{"compound": "TiRu2Si", "space_group": "Fm-3m, no. 225", "method": "PET-OMAD-S (machine-learned potential)", "cell volume [Å³]": 208.9, "number of formula units Z": 4}
{"compound": "AgCoF6", "space_group": "P-1, no. 2", "method": "r²SCAN+U+rVV10", "unit cell volume (8 atoms) [Å³]": 100.3}
{"compound": "AlB2-type TiB2", "space_group": "P6/mmm", "method": "HSEsol", "cell volume V [Å³]": 24.81, "number of formula units Z": 1, "volume per atom [Å³]": 8.270}
{"compound": "hafnium disulphide (HfS2)", "space_group": "P21/c, no. 14", "method": "LDA", "unit cell volume (Z = 4) [Å³]": 227.4}
{"compound": "Sr2ZrTiO6", "space_group": "Amm2, no. 38", "method": "SevenNet-l3i5+D3(BJ) (machine-learned potential)", "volume of the conventional unit cell [Å³]": 270.6, "number of formula units Z": 2}
{"compound": "OsGe32Si31", "space_group": "P-43m, no. 215", "method": "r²SCAN", "volume of the conventional unit cell [Å³]": 1364, "number of atoms in the cell": 64}
{"compound": "LaGeAl", "space_group": "P63/mmc, no. 194", "method": "HSE06", "unit-cell volume [Å³]": 140.5, "number of formula units Z": 2}
{"compound": "Cs2AuBiBr6", "space_group": "P4/mmm, no. 123", "method": "SevenNet-l3i5 (machine-learned potential)", "conventional cell volume (Z = 1) [Å³]": 384.6}